Calculated properties

CePO4 in P6222, at 300 K
functional: r2SCAN+U
ω at 50% κph accumulation (100 nm grains): 64 cm⁻¹
ω at 90% κph accumulation (100 nm grains): 187 cm⁻¹

double perovskite lanthanum nickel manganite in P2₁/c, absolute temperature 600 K
functional: r2SCAN+U
ω at 50% κph accumulation (100 nm grains): 69 cm⁻¹
ω at 90% κph accumulation (100 nm grains): 312 cm⁻¹

Be1 Mg1 Se2 in I-42d, absolute temperature 300 K
functional: r²SCAN
ω at 50% κph accumulation (100 nm grains): 82 cm⁻¹
ω at 90% κph accumulation (100 nm grains): 149 cm⁻¹

As1 Bi1 Sr2 Zn1 in Cmc2₁, absolute temperature 300 K
functional: r2SCAN+rVV10
ω at 50% κph accumulation (100 nm grains): 42 cm⁻¹
ω at 90% κph accumulation (100 nm grains): 113 cm⁻¹

Cu2 S2 Sr1 in Pnma, absolute temperature 300 K
functional: r²SCAN
ω at 50% κph accumulation (100 nm grains): 46 cm⁻¹
ω at 90% κph accumulation (100 nm grains): 131 cm⁻¹

gadolinium pyrosilicate in P2₁/c, absolute temperature 600 K
functional: r²SCAN
ω at 50% κph accumulation (100 nm grains): 59 cm⁻¹
ω at 90% κph accumulation (100 nm grains): 289 cm⁻¹

Ba6 O8 Zr1 in Fm-3m, absolute temperature 300 K
functional: r²SCAN
ω at 50% κph accumulation (100 nm grains): 56 cm⁻¹
ω at 90% κph accumulation (100 nm grains): 307 cm⁻¹

BaSb2S4 in P21/c, at 300 K
functional: r2SCAN+rVV10
ω at 50% κph accumulation (100 nm grains): 27 cm⁻¹
ω at 90% κph accumulation (100 nm grains): 84 cm⁻¹

S1 Se1 Zr1 in P2₁/m, absolute temperature 300 K
functional: r2SCAN+rVV10
ω at 50% κph accumulation (100 nm grains): 72 cm⁻¹
ω at 90% κph accumulation (100 nm grains): 135 cm⁻¹

Ca1 Fe1 La1 O6 Ti1 in Pc, absolute temperature 300 K
functional: r2SCAN+U
ω at 50% κph accumulation (100 nm grains): 72 cm⁻¹
ω at 90% κph accumulation (100 nm grains): 306 cm⁻¹